orthorhombic SrMg$_2$Ir in Cmcm, no. 63
functional: r²SCAN
interband ε2 (0.5 eV): 35
interband ε2 (0.75 eV): 35
interband ε2 (1 eV): 25
interband ε2 (1.25 eV): 21
interband ε2 (1.5 eV): 17
interband ε2 (2 eV): 15

trigonal Hf$_3$CPN in P-3m1, no. 164
functional: r²SCAN
interband ε2 (0.5 eV): 64
interband ε2 (0.75 eV): 48
interband ε2 (1 eV): 35
interband ε2 (1.25 eV): 30
interband ε2 (1.5 eV): 35
interband ε2 (2 eV): 13

tetragonal Sc$_2$Ni$_3$RhSi$_4$ in P-4m2, no. 115
functional: r²SCAN
interband ε2 (3 eV): 14
interband ε2 (5 eV): 7.9

Li2AuIn in F-43m
functional: r²SCAN
interband ε2 (0.5 eV): 15
interband ε2 (0.75 eV): 34
interband ε2 (1 eV): 28
interband ε2 (1.25 eV): 11
interband ε2 (1.5 eV): 5.7
interband ε2 (2 eV): 2.3

trigonal CsKCd$_2$BiSb in P3m1, no. 156
functional: r2SCAN+rVV10
interband ε2 (0.5 eV): 6.1
interband ε2 (0.75 eV): 7.6
interband ε2 (1 eV): 5.9
interband ε2 (1.25 eV): 4.8
interband ε2 (1.5 eV): 4.2
interband ε2 (2 eV): 8.0

FeGa4Al in I4/mcm
functional: r²SCAN
interband ε2 (3 eV): 24
interband ε2 (5 eV): 8.2